K at the Ba position in BaB2Se4 (space group Cccm, No. 66) was studied in HSE06 (remark: further charges may be stable), where its (−/0) CTL above the VBM equals 0.15 eV and its (−/0) CTL below the CBM equals 2.39 eV. Within HSE06, Sr2KF6 (space group Immm, No. 71) is found to have a magnitude of the largest F magnetic moment within atomic spheres of 0.48 μ_B. The (102) surface of MgGa2SnN4 (space group I-42m) was studied in r²SCAN, where its surface ionization potential equals 5.06 eV. Ga5RuU (space group P4/mmm, No. 123) was studied in SOGGA, where its magnetic moment equals 0.00 Bohr magnetons per atom. Within r²SCAN, a (001) slab of GaCr3N (space group P-4m2, No. 115) (top layer CrGa, then Cr) is found to have a workfunction of 4.22 eV. P-6m2 WN(10-10) on Pm-3m ThTe(110) was studied in r2SCAN+rVV10, where its ideal work of separation equals 2.52 J/m^2, its closest atomic contact across the interface equals 2.44 Å and its contact potential difference Φ(WN) − Φ(ThTe) equals 2.48 eV. SnAl2ZnN4 (space group Pm, No. 6) was studied in r²SCAN (remark: doubtful), where its direction-averaged optical dielectric constant equals 5.429 and its directionally averaged long-wavelength refractive index equals 2.330. amorphous Sb33Ag11S39Te17 was studied in r2SCAN+rVV10 (remark: a learned potential made the glass; this method failed its lab check; its conductivities tend to be low), where its Allen–Feldman thermal conductivity κAF at T = 100 K equals 0.150 W m⁻¹ K⁻¹, its Allen–Feldman thermal conductivity κAF at T = 150 K equals 0.162 W m⁻¹ K⁻¹, its Allen–Feldman thermal conductivity κAF at T = 200 K equals 0.168 W m⁻¹ K⁻¹, its Allen–Feldman thermal conductivity κAF at T = 250 K equals 0.171 W m⁻¹ K⁻¹, its Allen–Feldman thermal conductivity κAF at T = 400 K equals 0.175 W m⁻¹ K⁻¹ and its Allen–Feldman thermal conductivity κAF at T = 500 K equals 0.175 W m⁻¹ K⁻¹. Ag (001) bonded to C-terminated WC (0001) (tungsten carbide structure) was studied in r2SCAN+rVV10, where its ideal work of separation equals 2.80 J/m^2, its work of adhesion (limited to the metal's work of cohesion) equals 2.59 J/m^2, its Young–Dupré contact angle equals 0 ° and its metal–substrate distance equals 1.69 Å. RbC2O2 (space group C2/m) was studied in r²SCAN, where its per-axis rms displacement of Rb atoms from equilibrium at 0 K equals 0.055 Å, its per-axis rms displacement of C atoms from equilibrium at 0 K equals 0.064 Å and its per-axis rms displacement of O atoms from equilibrium at 0 K equals 0.076 Å. Ba2MgBi2 (space group Ibam) was studied in r2SCAN+rVV10 shifted to the HSE06 gap, where its RI (long-wavelength limit) equals 3.18, its ε∞ equals 10.1, its refractive index at 589 nm equals 4.03, its Δn(λ → ∞) equals 0.146, its double refraction for 589 nm light equals 0.375 and its threshold energy for direct absorption of 1 per micrometer equals 1.17 eV. MgGeI4 (space group C2/m, No. 12) was studied in r2SCAN+rVV10, where its heat of formation equals -0.76 eV atom⁻¹. AuYBaSi3 (space group Fmmm, No. 69) was studied in r²SCAN, where its absorption cross section per unit volume of a small sphere in water from 400 to 700 nm equals 13 μm²/μm³ and its absorption cross section per unit volume of a small sphere in water from 700 to 1350 nm equals 5.6 μm²/μm³. V2InK3O8 (space group P-3m1, No. 164) was studied in r²SCAN, where its hull distance equals 0.0 meV/atom, its crystal binding energy relative to isolated atoms equals 5.05 eV atom⁻¹ and its D_calc equals 3.54 g cm⁻³. CeLa2Cs2S6 (space group C2/m, No. 12) (600 K) was studied in r2SCAN+rVV10, where its median speed of the phonons responsible for heat conduction along the easiest heat-flow direction equals 1.6 km/s and its κ-weighted median phonon lifetime for transport along the most conductive direction equals 2.9 ps. NiLi5OF5 (space group P4/mmm, No. 123) was studied in r2SCAN+U shifted to the HSE06 gap, where its threshold energy for direct absorption of 1 per micrometer equals 5.00 eV, its theoretical offset of the absorption onset above the band gap equals 0.39 eV, its threshold energy for direct absorption of 10 per micrometer equals 5.28 eV, its 589 nm absorption coefficient due to k-conserving transitions equals 0.00 per μm and its ideal solar conversion efficiency of a 0.5 micron thick PV cell without phonon-assisted absorption equals 0.0 %.